Task: estimate the r2SCAN meta-GGA result for Ba3SrCa2W2O12 [P1] (remark: signs depend on the cell's orientation).
Answer: second-order nonlinear coefficient d33 -0.63 pm/V, second-order nonlinear coefficient d16 -0.37 pm/V, second-order nonlinear coefficient d32 0.27 pm/V, second-order nonlinear coefficient d22 0.24 pm/V, second-order nonlinear coefficient d31 0.18 pm/V and second-order nonlinear coefficient d12 0.18 pm/V

Q: What does r2SCAN meta-GGA give for Tb3WO6(BO3) [P63] (remark: signs depend on the cell's orientation)?
A: The second-order nonlinear coefficient d33 is -1.07 pm/V and the second-order nonlinear coefficient d31 is 0.21 pm/V.

Q: What does r2SCAN meta-GGA give for ordered BeSnAs0.5P1.5 [C2] (remark: signs depend on the cell's orientation)?
A: The second-order nonlinear coefficient d23 is 30.9 pm/V, the second-order nonlinear coefficient d16 is -24.1 pm/V, the second-order nonlinear coefficient d14 is 18.4 pm/V and the second-order nonlinear coefficient d22 is 2.69 pm/V.

Task: estimate the r2SCAN meta-GGA result for Li2CdSiO4 [Pmn21] (remark: signs depend on the cell's orientation).
Answer: second-order nonlinear coefficient d33 -0.44 pm/V, second-order nonlinear coefficient d31 -0.39 pm/V and second-order nonlinear coefficient d32 0.34 pm/V

Task: estimate the r2SCAN meta-GGA result for chalcopyrite copper thiogallate (remark: signs depend on the cell's orientation).
Answer: second-order nonlinear coefficient d14 14.4 pm/V

Task: estimate the r2SCAN meta-GGA result for BaBi2Ga2O7 [C2] (remark: signs depend on the cell's orientation).
Answer: second-order nonlinear coefficient d22 -4.61 pm/V, second-order nonlinear coefficient d16 4.44 pm/V, second-order nonlinear coefficient d23 -1.25 pm/V and second-order nonlinear coefficient d14 -0.87 pm/V

Q: What does r2SCAN meta-GGA give for CaLaMgNbO6 [Cm] (remark: signs depend on the cell's orientation)?
A: The second-order nonlinear coefficient d12 is 2.67 pm/V, the second-order nonlinear coefficient d33 is -2.29 pm/V, the second-order nonlinear coefficient d31 is 1.98 pm/V, the second-order nonlinear coefficient d32 is 1.35 pm/V, the second-order nonlinear coefficient d13 is -0.38 pm/V and the second-order nonlinear coefficient d11 is -0.20 pm/V.

Task: estimate the r2SCAN meta-GGA result for Zn3Ga2Se6 [R3] (remark: signs depend on the cell's orientation).
Answer: second-order nonlinear coefficient d33 39.2 pm/V, second-order nonlinear coefficient d31 -11.3 pm/V, second-order nonlinear coefficient d11 5.08 pm/V and second-order nonlinear coefficient d22 0.06 pm/V

Task: estimate the r2SCAN meta-GGA result for ScIn(PO4)2 [I-4m2] (remark: signs depend on the cell's orientation).
Answer: second-order nonlinear coefficient d31 1.41 pm/V

Q: What does r2SCAN meta-GGA give for ordered Hg0.25Zn0.75Te [Pmn21] (remark: signs depend on the cell's orientation)?
A: The second-order nonlinear coefficient d33 is 103 pm/V, the second-order nonlinear coefficient d31 is -42.0 pm/V and the second-order nonlinear coefficient d32 is -38.9 pm/V.

Q: What does r2SCAN meta-GGA give for ZnSnAsP [Cc] (remark: signs depend on the cell's orientation)?
A: The second-order nonlinear coefficient d32 is 139 pm/V, the second-order nonlinear coefficient d31 is -137 pm/V, the second-order nonlinear coefficient d11 is 40.8 pm/V, the second-order nonlinear coefficient d13 is 9.21 pm/V, the second-order nonlinear coefficient d33 is 3.39 pm/V and the second-order nonlinear coefficient d12 is 2.55 pm/V.

Q: What does r2SCAN meta-GGA give for Ba6Nb2O11 [P1] (remark: signs depend on the cell's orientation)?
A: The second-order nonlinear coefficient d22 is -0.74 pm/V, the second-order nonlinear coefficient d23 is 0.69 pm/V, the second-order nonlinear coefficient d12 is -0.40 pm/V, the second-order nonlinear coefficient d11 is -0.28 pm/V, the second-order nonlinear coefficient d16 is -0.25 pm/V and the second-order nonlinear coefficient d13 is 0.18 pm/V.